crystal, space group, system, theory, remark, result
C2H14B2N2, P2_1/c, -, r2SCAN+rVV10, -, 46 component of the elastic stiffness tensor in Voigt notation 0.5 GPa
vanadium manganese phosphide (VMnP), Pnma, -, r²SCAN, -, d ln M/d ln V 2.53; K 178 GPa
La2Sc4Sb2S, Cm, -, HSE, doubtful: it includes the strain energy of another functional's geometry, formation energy from the elements -1.00 eV per atom
CdIn2SnP4, I-42m, -, r2SCAN+rVV10, -, formation energy from the elements -0.26 eV per atom
MnFeSi2O6, C2/c, "(001) face, O termination above O and O", r2SCAN+U, -, "O surface-atom displacement along the outward normal, referenced to the slab center -0.51 angstrom"
lutetium fluoride (LuF3), P6_3/m, cell parameters taken from NpF3, GGA-PBEsol, -, G_Hill 14.11 GPa; Young's modulus (Voigt–Reuss–Hill average) 36.94 GPa; C11 64.73 GPa; C12 15.22 GPa; C13 23.13 GPa
Ba2Cu7Al12, P-6, -, r²SCAN, -, mean Bader charge on barium atoms 1.09 e; mean Bader charge on copper atoms -2.04 e; mean Bader charge on aluminum atoms 1.01 e
CaAg4Al2 intermetallic, I4/mmm, -, r²SCAN, -, ε1 at 633 nm -9.7; imaginary permittivity ε″ at 633 nm 17
Lu12NbSb3O28, C2/m, (101) face, r²SCAN, -, surface energy σ 1.04 J/m2
Ir2AuBe3 intermetallic, P4/mmm, -, r²SCAN, -, interband ε2 at 0.5 eV 33; interband ε2 at 0.75 eV 22; interband ε2 at 1 eV 28; interband ε2 at 1.25 eV 26; interband ε2 at 1.5 eV 14; interband ε2 at 2 eV 9.7
MgCoGa intermetallic, Pmmm, -, r²SCAN, -, formation energy from the elements -0.10 eV per atom
CeFe2GeO6, C2/m, -, r2SCAN+U, -, avg. spin mag. moment per Fe (own + induced) 4 Bohr magnetons
lanthanum silver gold silicide (La2AgAu3Si4), P-4m2, -, r²SCAN, -, bulk modulus B 111 GPa
ZrWNb2 intermetallic, Fm-3m, -, GGA-PBEsol, -, lowest zone-center optical phonon frequency (negative if imaginary) 144.1 cm-1; electronic mean free path at T = 300 K 2.363 nm
Co2NiPt3 intermetallic, Cmmm, -, r²SCAN, -, Ni atomic magnetic moment μ(Ni) 0.97 Bohr magnetons
rubidium cadmium indium chloride (Rb2Cd2InCl7), I4/mmm, -, r2SCAN+rVV10, -, formation energy from the elements -1.65 eV per atom
AgCo3CuAl3 intermetallic, P4mm, -, MACE-MPA-0 (machine-learned potential), -, V/N 13.0 Å3/atom
ThTe3, P21/m, at 600 K, r2SCAN+rVV10, -, "median vg (heat carriers, lowest-κ direction) 0.91 km/s; median relaxation time τ of the heat carriers in the most thermally resistive direction 29 ps"
BiAsTe3, P21/m, -, PET-OMat-S (machine-learned potential), without LO-TO splitting, highest phonon wavenumber at q = 0 (without LO–TO splitting) 185 cm-1
lanthanum ruthenium rhodium silicide (La2Ru3RhSi4), P-4m2, -, r²SCAN, -, interband ε2 at 3 eV 10; interband ε2 at 5 eV 9.8
CrMn4Co3 intermetallic, P4/mmm, -, r²SCAN, -, average imaginary part of the interband relative permittivity (800–2500 nm) 37
4H-SiC(000-1)/PtSn4 interface, -, -, r2SCAN with HSE06 band edges, this method failed its lab check, φBn 2.31 eV; φBp 0.82 eV
lanthanum lead oxide (La6Pb3O2), I4/mmm, -, r²SCAN, -, formation energy from the elements -1.65 eV per atom
Nb2FeNiSn2, I-42d, at 600 K, r²SCAN, -, phononic part of the thermal conductivity 8.3 W/(m·K); κL (isotopically pure) 8.4 W/(m·K); lattice thermal conductivity of a polycrystal with 100 nm grains 6.1 W/(m·K); phonon thermal diffusivity 3.6 mm²/s; CV 2.31 MJ/(m³ K); anharmonic phonon line width in % of frequency (heat-capacity-weighted average) 1.3